Calculated properties

Crystal	Symmetry	Case	Method	Remark	Result
NaGeWO5	C2/c	-	r2SCAN+U	-	volume per atom 13 A^3/atom
zirconium sulfide (Zr$_2$S)	Pnnm	at 300 K	r²SCAN	-	50% quantile of the κ$_L$-weighted phonon frequency distribution 67 cm-1; 90% quantile of the κ$_L$-weighted phonon frequency distribution 130 cm-1
Fe$_3$Ni$_4$Pt intermetallic	Pmma	-	r²SCAN	-	formation energy -0.1 eV/atom
tungstic oxide (WO$_3$)	Aem2	temperature: 300	Boltzmann equation in r2SCAN	-	direction-averaged lattice contribution to the thermal conductivity at 300 K from Boltzmann transport theory at the r2SCAN level 4.78 W m-1 K-1; minimum over directions of the r2SCAN lattice thermal conductivity (LTC) at 300 K 3.22 W m-1 K-1; maximum-to-minimum directional phonon thermal conductivity ratio at 300 K from the r²SCAN functional 2.3; average frequency-normalised phonon broadening at 300 K at the r2SCAN level 1.8 %; Wigner coherence term as a fraction of the total lattice thermal conductivity at 300 K (r2SCAN, Boltzmann transport) 16.63 %
mercury tantalum iodide (HgTaI$_6$)	C2/m	-	r2SCAN+rVV10	-	energy above the convex hull 55 meV atom⁻¹; cohesive energy 2.64 eV/atom; density 6.16 g cm⁻³; DFT+SOC formation energy -0.404 eV/atom
rubidium lithium tantalum oxide RbLi6TaO6	No. 166	-	r²SCAN	-	electron DOS mass m$_{de}$ 5.8 m_e; N$_C$ (300 K) 3.5e+20 cm⁻³; energy offset of the second conduction band from the first 0.16 eV; hole effective mass 2.0 m_e; valence-band density-of-states effective mass 2.1 m_e; VB effective density of states at 300 K 7.9e+19 cm⁻³
La$_3$Co$_2$Sn$_3$ intermetallic	C2/m	-	r²SCAN	-	ρλ along the worst axis 58.7 ×10⁻¹⁶ Ω m²
barium arsenide (BaAs$_2$)	C2/c	-	GGA-PBEsol	doubtful	lowest zone-centre optic mode frequency (negative when imaginary) 25.05 cm-1